{"formula": "AsTeSe4", "sg": "C2/m, #12", "xc": "r²SCAN+D3", "magnetic moment [μB/formula unit]": 0.00}
{"formula": "Tl4Pa5O15", "sg": "P4/mmm", "xc": "DFT (r2SCAN)", "magnetic moment [μB/formula unit]": 0.00}
{"formula": "Ag2Mg2CdTe4", "sg": "P-3m1, #164", "xc": "r²SCAN+rVV10", "magnetic moment [μB/formula unit]": 0.00}
{"formula": "Na3Zn2Al3S8", "sg": "P-4, #81", "xc": "DFT (r2SCAN)", "magnetic moment [μB/formula unit]": 0.00}
{"formula": "BiIrTe", "sg": "P213", "xc": "DFT (r2SCAN)", "magnetic moment [μB/formula unit]": 0.00}
{"formula": "Nb5Ga3", "sg": "I4/mcm", "xc": "DFT (r2SCAN)", "magnetic moment [μB/formula unit]": 0.00}
{"formula": "NaCdGe", "sg": "P2_1/c, #14", "xc": "DFT (r2SCAN)", "magnetic moment [μB/formula unit]": 0.00}
{"formula": "Y3Ni2Zn9", "sg": "Immm", "xc": "DFT (r2SCAN)", "magnetic moment [μB/formula unit]": 0.00}
{"formula": "CuGe2P3", "sg": "Cc, #9", "xc": "HSE06+D3", "magnetic moment [μB/formula unit]": 0.00}
{"formula": "Yb2MgS4", "sg": "Fd-3m, #227", "xc": "r²SCAN+rVV10", "remark": "the magnetic order is undecided", "magnetic moment [μB/formula unit]": 0.00}
{"formula": "LuMnCo4", "sg": "Cmmm", "xc": "DFT (r2SCAN)", "magnetic moment [μB/formula unit]": 9.77}
{"formula": "V2MnBr6", "sg": "C2/m, #12", "xc": "hybrid DFT (HSE06)", "remark": "not the ground state", "magnetic moment [μB/formula unit]": 11.00}
{"formula": "Li2PdH2", "sg": "I4/mmm, #139", "xc": "DFT (r2SCAN)", "magnetic moment [μB/formula unit]": 0.00}
{"formula": "barium tetrafluoroborate", "sg": "C2/m, #12", "xc": "rev-vdW-DF2", "magnetic moment [μB/formula unit]": 0.00}
{"formula": "MgMnF5", "sg": "P-1, #2", "xc": "r²SCAN+rVV10", "magnetic moment [μB/formula unit]": 0.00}
{"formula": "CdMn3Se2Te2", "sg": "R3m, #160", "xc": "DFT (r2SCAN)", "remark": "not the ground state", "magnetic moment [μB/formula unit]": 15.00}
{"formula": "KInSe2", "sg": "C2/c, #15", "xc": "r²SCAN+rVV10", "magnetic moment [μB/formula unit]": 0.00}
{"formula": "K2Be2TeS4", "sg": "Cmcm, #63", "xc": "r²SCAN+rVV10", "magnetic moment [μB/formula unit]": 0.00}
{"formula": "chalcopyrite zinc silicon phosphide", "xc": "DFT (r2SCAN)", "magnetic moment [μB/formula unit]": 0.00}
{"formula": "Na2MgCl4", "sg": "Pbam, #55", "xc": "DFT (r2SCAN)", "magnetic moment [μB/formula unit]": 0.00}
{"formula": "YCrO4F", "sg": "P21/c", "xc": "DFT (r2SCAN)", "magnetic moment [μB/formula unit]": 0.00}
{"formula": "K8Li8Pb7VF48", "sg": "P312, #149", "xc": "PBE0", "remark": "the magnetic order is undecided", "magnetic moment [μB/formula unit]": 1.00}
{"formula": "Ti2AuGa", "sg": "Pmmn, #59", "xc": "DFT (r2SCAN)", "magnetic moment [μB/formula unit]": 0.00}
{"formula": "CrPbO4", "sg": "Cmmm, #65", "xc": "DFT-PBEsol", "remark": "another spin order may be lower", "magnetic moment [μB/formula unit]": 1.99}
{"formula": "NaY2S3", "sg": "P6_3/mmc, #194", "xc": "DFT (r2SCAN)", "magnetic moment [μB/formula unit]": 0.00}
{"formula": "scotlandite (lead(II) sulfite)", "xc": "hybrid DFT (HSE06)", "magnetic moment [μB/formula unit]": 0.00}
{"formula": "CuSnO2", "sg": "I4mm", "xc": "DFT-PBE", "remark": "doubtful", "magnetic moment [μB/formula unit]": 0.22}
{"formula": "Sr2BN2(N3)", "sg": "P-6m2, #187", "xc": "DFT (r2SCAN)", "magnetic moment [μB/formula unit]": 0.00}
{"formula": "Fe5Ag4Ni", "sg": "Pmmm, #47", "xc": "DFT-PBEsol", "remark": "another spin order may be lower", "magnetic moment [μB/formula unit]": 14.51}
{"formula": "Sc2Au", "sg": "Pnma", "xc": "DFT-PBEsol", "magnetic moment [μB/formula unit]": 0.00}
{"formula": "Fe3Ni12Pt", "sg": "P4/mmm", "xc": "DFT (r2SCAN)", "magnetic moment [μB/formula unit]": 18.41}
{"formula": "Heusler Co2FeIn", "sg": "Fm-3m", "xc": "revPBE", "magnetic moment [μB/formula unit]": 5.23}